ZnGaPS (P3m1, no. 156); hybrid DFT (HSE06); HSE06 Fermi surface complexity factor for electrons 14.5; HSE06 electron effective mass along the lightest direction 0.25 m0; HSE06 electron effective mass along the heaviest direction 24.74 m0; min[E_CB2(k) − E_CB1(k)] for k near the CBM (HSE06) 0.31 eV; assured Nv*K* for electrons (HSE06) 2.5; assured electron density-of-states effective mass (HSE06) 0.49 m0
Ba3Si4P6 (P2_1/m, no. 11); hybrid DFT (HSE06); HSE06 Fermi surface complexity factor for electrons 2; HSE06 electron effective mass along the lightest direction 0.17 m0; HSE06 electron effective mass along the heaviest direction 1.55 m0; min[E_CB2(k) − E_CB1(k)] for k near the CBM (HSE06) 0.44 eV; assured Nv*K* for electrons (HSE06) 2; assured electron density-of-states effective mass (HSE06) 0.67 m0